{"compound": "ordered Sc0.5Al0.25Ga0.25N", "space_group": "Pm, No. 6", "method": "PBEsol", "cell volume V [Å³]": 197.5, "number of atoms in the cell": 16, "volume per atom [Å³]": 12.35}
{"compound": "La12Zn3Al", "space_group": "P4/mmm, No. 123", "method": "r2SCAN", "unit-cell volume [Å³]": 487.3, "number of atoms in the cell": 16, "volume per atom [Å³]": 30.46}
{"compound": "IrCo2RuSi4", "space_group": "Pmmm, No. 47", "method": "r2SCAN", "volume of the unit cell [Å³]": 94.08, "number of atoms in the cell": 8}
{"compound": "Ca2MnN3", "space_group": "Cmce, No. 64", "method": "r2SCAN", "unit cell volume (48 atoms) [Å³]": 647.5}
{"compound": "ordered Sn0.5Ge0.25Si0.25O2", "space_group": "C2/m, No. 12", "method": "PET-MAD-S 1.6 (machine-learned potential)", "conventional cell volume (24 atoms) [Å³]": 246.5}
{"compound": "FeIr", "space_group": "Pm-3m", "method": "r2SCAN", "volume of the unit cell [Å³]": 26.74, "number of formula units Z": 1}
{"compound": "Pt3Au5", "space_group": "R-3m, No. 166", "method": "EAM (force field)", "unit cell volume (hexagonal axes, Z = 3) [Å³]": 388.6, "volume per atom [Å³]": 16.19}
{"compound": "Fe2Pt3Ni3", "space_group": "Cmmm, No. 65", "method": "EAM (force field)", "volume of the unit cell (16 atoms) [Å³]": 194.3}